Calculated properties

When orthorhombic ZnCo2S4 (space group Pnma, orthorhombic) is calculated with r2SCAN, the cell volume V is 433.7 Å³ and the number of atoms in the cell is 28.

When InBiS2 (space group Cm) is calculated with r2SCAN+rVV10+SOC, the cell volume V is 211.5 Å³ and the number of atoms in the cell is 8.

We ran PET-MAD-S 1.6 (machine-learned potential) on WCS (space group C2/m) and found that its cell volume V is 140.9 Å³ and its number of formula units Z is 4.

When monoclinic Bi2B9S9 (space group P2/m, monoclinic) is calculated with r2SCAN+rVV10, the cell volume V (Z = 4) is 1307 Å³.

When Hf2Te3 (space group P21/m) is calculated with r2SCAN, the cell volume V (10 atoms) is 284.7 Å³ and the volume per atom is 28.47 Å³.

We ran PET-OMAD-S (machine-learned potential) on hexagonal TiPtGe (space group P6_3/mmc, hexagonal) and found that its cell volume V is 90.16 Å³ and its number of atoms in the cell is 6.

We ran r2SCAN on La3Fe4Si4 (space group I4/mmm) and found that its cell volume V is 420.4 Å³, its number of atoms in the cell is 22 and its volume per atom is 19.11 Å³.

We ran r2SCAN on triclinic AgMg4Ti5O16 (space group P1, triclinic) and found that its cell volume V (26 atoms) is 288.3 Å³.

We ran EAM (force field) on tetragonal CoPd2Ni (space group P4/mmm, tetragonal) and found that its cell volume V is 52.61 Å³ and its number of atoms in the cell is 4.

We ran SevenNet-0+D3(BJ) (machine-learned potential) on monoclinic Bi3SbTe6 (space group Cm, monoclinic) and found that its cell volume V (20 atoms) is 659.8 Å³ and its volume per atom is 32.99 Å³.

We ran PBEsol on tetragonal Mn2Be (space group I4/mcm, tetragonal) and found that its cell volume V (12 atoms) is 110.4 Å³.

When GeO2 (space group P63/mmc) is calculated with PBEsol, the cell volume V is 250.0 Å³ and the number of atoms in the cell is 12.